DFT results

Crystal & Symmetry & Case & Method & Remark & Result \\
\hline
CaZn(CO3)2 & R-3 & - & r2SCAN & - & isochoric specific heat capacity (298 K) 0.697 J g⁻¹ K⁻¹ \\
PdIr$_3$La$_2$Sb$_4$ & P-4m2, #115 & - & r2SCAN & - & 450 nm reflectance 39 %; 550 nm reflectance 40 %; 633 nm reflectance 40 %; 650 nm reflectance 42 % \\
C6H10FNO4 & P-1 & - & r2SCAN+rVV10 & - & mean Bader basin volume V$_{Bader}$ of C 6.7 Å^3; mean Bader basin volume V$_{Bader}$ of H 4.9 Å^3; mean Bader basin volume V$_{Bader}$ of O 17.1 Å^3; mean Bader basin volume V$_{Bader}$ of N 14.0 Å^3; mean Bader basin volume V$_{Bader}$ of F 14.4 Å^3 \\
NbTi$_4$HfN$_6$ & P4/mmm, #123 & - & PET-OMAD-S (machine-learned potential) & - & mean atomic volume 10 Å³/atom \\
Y4PtCu3 & Pmm2 & - & r2SCAN & - & Im ε$_{inter}$ at ħω = 0.5 eV 65; Im ε$_{inter}$ at ħω = 0.75 eV 57; Im ε$_{inter}$ at ħω = 1 eV 38; Im ε$_{inter}$ at ħω = 1.25 eV 29; Im ε$_{inter}$ at ħω = 1.5 eV 23; Im ε$_{inter}$ at ħω = 2 eV 10 \\
IrFe$_3$P$_8$ & P2/m, #10 & - & r2SCAN & - & total spin magnetic moment with spin-orbit coupling 0.92 μB per formula unit \\
TiSnS3 & Pnma & - & r2SCAN+rVV10 & - & titanium electric field gradient (V$_{zz}$) -1.56 ×10²¹ V/m²; EFG asymmetry (Ti) 0.35; absolute value of the nuclear quadrupole coupling constant of titanium 9.33 MHz; highest Ti NQR frequency 1.97 MHz; tin electric field gradient (V$_{zz}$) -11.7 ×10²¹ V/m²; EFG asymmetry (Sn) 0.57 \\
NiCoLaGe$_2$ & I-4m2, #119 & - & r2SCAN & - & resistivity × MFP, worst axis 17.0 ×10⁻¹⁶ Ω m²; transport spin polarization 39 % \\
YNiSn & P-62m & 119Sn Mössbauer spectrum & r2SCAN & - & isomer shift at Sn nuclei (CaSnO$_3$ or SnO$_2$ standard) 1.66 mm/s; quadrupole splitting ΔE$_Q$ of Sn -0.76 mm/s; tin electric field gradient (V$_{zz}$) 8.82 ×10²¹ V/m²; EFG asymmetry (Sn) 0.45 \\
β-CrHgO$_4$(112) slab & - & on: cation & r2SCAN+U & - & energy of adsorption of H$_2$O at a metal or metalloid ion site -0.49 eV; energy of adsorption of NH$_3$ at a metal or metalloid ion site -1.11 eV; relative energy of adsorption ΔE$_{ad}$(H$_2$O) − ΔE$_{ad}$(NH$_3$) at a surface metal or metalloid ion 0.62 eV \\
ZnSr$_2$Ba & P4/mmm, #123 & - & HSE06 & - & near-Fermi-level density of states (DOS, window half-width ≈ 0.2 eV) 0.956 states/eV per atom; mean Fermi velocity ⟨v$_F$⟩ 3.634 10⁵ m/s \\
PdIrRh$_6$ & C2/m, #12 & - & r2SCAN & - & palladium electric field gradient (V$_{zz}$) 0.65 ×10²¹ V/m²; EFG asymmetry (Pd) 0.56; absolute value of the nuclear quadrupole coupling constant of palladium 10.5 MHz; highest Pd NQR frequency 2.97 MHz \\
InTe & P-6m2, #187 & - & r2SCAN & signs depend on the cell's orientation & SHG coefficient d$_{22}$ -65.0 pm/V \\
ordered AcGa$_{0.5}$Al$_{0.5}$O$_3$ & Fm-3m, #225 & - & r2SCAN & - & enthalpy of formation -3.3 eV per atom \\
Cs3Nd2HoTe6 & C2/m & - & r2SCAN+rVV10 & - & minimum Ho–Te interatomic distance 3.10 angstrom; minimum Nd–Te interatomic distance 3.18 angstrom; minimum Cs–Te interatomic distance 3.76 angstrom \\
alpha-quartz SiO$_2$ & P3$_2$21, #154 & defect pair of a substitutional nitrogen impurity at the oxygen site and a substitutional aluminum impurity at the silicon site & HSE06 & - & E$_b$ (Al$_{Si}^{×}$ + N$_{O}^{•}$ ⇌ (Al$_{Si}$–N$_{O}$)$^{•}$, isolated defects minus complex) 1.79 eV; E$_b$ (Al$_{Si}^{×}$ + N$_{O}^{×}$ ⇌ (Al$_{Si}$–N$_{O}$)$^{×}$, isolated defects minus complex) 1.60 eV; E$_b$ (Al$_{Si}$′ + N$_{O}^{×}$ ⇌ (Al$_{Si}$–N$_{O}$)′, isolated defects minus complex) -0.18 eV; E$_b$ (Al$_{Si}$′ + N$_{O}$′ ⇌ (Al$_{Si}$–N$_{O}$)′′, isolated defects minus complex) -2.04 eV \\
rock-salt PbTe & Fm-3m & O on Te's site, in the growth that favours it most & r2SCAN+rVV10 with HSE06 band edges & - & defect formation energy of the +2 charge state for E$_F$ at the valence band edge 1.80 eV; defect formation energy of the 0 charge state for E$_F$ at the valence band edge 0.98 eV; defect formation energy of the -1 charge state for E$_F$ at the valence band edge 2.22 eV; defect formation energy of the -2 charge state for E$_F$ at the valence band edge 3.02 eV \\
TaCuO$_3$ & Pnma, #62 & - & r2SCAN + SOC & The undoped crystal's own electrons and holes change the coefficient by 10 μV/K or more up to 10¹⁸ per cm³ at 600 K and up to 10²⁰ at 900 K, and the second set's often at heavier doping and lower temperature too. Those values, of which some even have their sign reversed, hang on the gap, and on giving electrons and holes the same relaxation time. r2SCAN usually makes a gap too narrow. HSE06 gives these bands a gap of 2.03 eV; The holes are so heavy that they may hop rather than move in bands, which the calculation assumes & intrinsic a-axis conductivity normalised by the relaxation time τ at 600 K 0.0076 ×10¹⁸ per Ω m s; intrinsic a-axis conductivity normalised by the relaxation time τ at 900 K 0.24 ×10¹⁸ per Ω m s; conductivity-to-relaxation-time ratio (undoped, b direction, 600 K) 0.0053 ×10¹⁸ per Ω m s; conductivity-to-relaxation-time ratio (undoped, b direction, 900 K) 0.18 ×10¹⁸ per Ω m s; intrinsic c-axis conductivity per unit relaxation time (σ$_c$/τ) at T = 600 K 0.0056 ×10¹⁸ per Ω m s; intrinsic c-axis conductivity per unit relaxation time (σ$_c$/τ) at T = 900 K 0.17 ×10¹⁸ per Ω m s \\
La2FeO4 & I4/mmm & - & r2SCAN & - & net spin moment 0.5 μ_B/atom \\
CsIBr & Cm & Cm order with 100% unlike pairs & PBEsol & - & mean atomic volume 50 Å³/atom \\
InPt$_2$Sr$_2$ & Immm, #71 & - & r2SCAN & - & enthalpy of formation -0.9 eV per atom \\
AlRu$_2$Sc$_2$ & Immm, #71 & - & r2SCAN & - & shortest Ru–Ru distance 2.50 angstrom; minimum Ru–Al interatomic distance 2.54 angstrom; minimum Sc–Ru interatomic distance 2.74 angstrom \\
ordered Ga$_{0.375}$Al$_{0.625}$P$_{0.125}$As$_{0.875}$ & R3m, #160 & on the lattice of In3Al5PAs7 & r2SCAN & - & average nearest-neighbor distance ⟨d$_{NN}$⟩ 2.507 angstrom; average nearest-neighbor distance at the 4-coordinate Ga site 2.517 angstrom \\
CsBeBr3 & C2/m & neutral Cs vacancy, 40-atom cell & r2SCAN & - & calculated widest band gap in the vicinity of the Fermi level 5.572 eV; calculated ε(lowest unoccupied) − ε(highest occupied) 0.000 eV \\
AlWSi & P3$_2$12, #153 & - & r2SCAN & - & Im ε$_{inter}$ at ħω = 0.5 eV 26; Im ε$_{inter}$ at ħω = 0.75 eV 11; Im ε$_{inter}$ at ħω = 1 eV 8.6; Im ε$_{inter}$ at ħω = 1.25 eV 11; Im ε$_{inter}$ at ħω = 1.5 eV 11; Im ε$_{inter}$ at ħω = 2 eV 15 \\
Co$_4$LaB & P6/mmm, #191 & - & r2SCAN & - & bulk modulus B$_0$ 138 GPa \\
Ga$_2$Pt$_3$PdLa$_2$ & P3m1, #156 & - & r2SCAN & - & minimum Pt–Ga interatomic distance 2.60 angstrom; minimum Pd–Ga interatomic distance 2.65 angstrom; minimum La–Pt interatomic distance 3.06 angstrom \\
Nb2NiAl3 & R-3m & - & r2SCAN & - & c$_{33}$ 333.0 GPa; c$_{44}$ 117.8 GPa; VRH Poisson's ratio 0.214; polycrystalline P-wave velocity 7.360 km/s; transverse wave speed c$_T$ in a polycrystalline solid 4.437 km/s; θ$_D$^el 594.8 K \\
MgIn2Se4 & I422 & at 4 GPa & r2SCAN & - & a-axis lattice constant 7.193 angstrom; cell length c 6.537 angstrom; crystallographic density D$_x$ 5.596 g/cc; average nearest-neighbor distance ⟨d$_{NN}$⟩ 2.650 angstrom; average nearest-neighbor distance at the 2-coordinate Se site 2.580 angstrom \\
TaScS$_4$ & P2/m, #10 & - & r2SCAN + SOC & The undoped crystal's own electrons and holes change the coefficient by 10 μV/K or more up to 10¹⁸ per cm³ at 300 K, up to 10¹⁹ at 600 K and up to 10²⁰ at 900 K, and the second set's often at heavier doping and lower temperature too. Those values, of which some even have their sign reversed, hang on the gap, and on giving electrons and holes the same relaxation time. r2SCAN usually makes a gap too narrow. HSE06 gives these bands a gap of 0.70 eV & Seebeck coefficient S of the undoped material at 300 K -133 uV/K; Seebeck coefficient S of the undoped material at 600 K -79 uV/K; Seebeck coefficient S of the undoped material at 900 K -52 uV/K \\
SnPd$_8$Te$_2$ & C2/m, #12 & - & r2SCAN & - & enthalpy of formation -0.4 eV per atom \\
CrW3C2N2 & P3m1 & - & r2SCAN & - & mean atomic volume 10 Å³/atom \\